{"compound": "MoCuO4-III", "method": "r²SCAN", "elastic constant (C11) [GPa]": 178, "elastic constant (C12) [GPa]": 99.6, "elastic constant (C13) [GPa]": 100, "elastic constant (C22) [GPa]": 250, "elastic constant (C23) [GPa]": 102, "elastic constant (C33) [GPa]": 189}
{"compound": "SnNi5S2", "space_group": "I4/mmm", "method": "r2SCAN+rVV10", "elastic constant (C11) [GPa]": 161, "elastic constant (C12) [GPa]": 58.2, "elastic constant (C13) [GPa]": 38.2, "elastic constant (C33) [GPa]": 60.0, "elastic constant (C44) [GPa]": 23.1, "elastic constant (C66) [GPa]": 85.9}